Computed values

Formula; Space group; System; Theory; Remark; Electron effective mass m* [m0]
CoPr6Br10; P-1; -; r2SCAN+rVV10; -; 30.00
BiY3Se4F4; P3m1; -; r2SCAN+rVV10+SOC; -; 0.47
ordered Sr0.75Ca0.25Cl2; I4/mmm; -; r2SCAN; doubtful; 0.70
CSe2 (carbon diselenide); P42/mnm; at 3 gigapascals; mTASK; -; 0.98
TlSiS3; P-31m; -; r2SCAN+D4; -; 0.19
ordered Al0.5Ga0.5S; Cm; -; r2SCAN+D3(BJ); doubtful; 0.48
PuPb2NaCl8; P2/m; -; r2SCAN+rVV10; -; 10.00
ordered Hg0.5Cd0.5I2; P-4m2; -; r2SCAN+rVV10; -; 0.29
UCrBa2S6; C2/m; -; r2SCAN; -; 2.30
Ta4ZnS8; F-43m; -; r2SCAN; -; 0.89
PbAcO2I; P21/m; -; r2SCAN+rVV10; -; 0.56
InAgK2F6; R-3; -; r2SCAN; -; 0.53
Cs2VSe2S; C2/m; -; r2SCAN+rVV10; -; 3.70
Ra2NaO6Cl; Fm-3m; -; PBEsol; -; 0.43
MoY2Ba3O9; C2/c; -; r2SCAN; -; 1.60
C3H5LiO4; P21/c; -; r2SCAN+rVV10; -; 7.90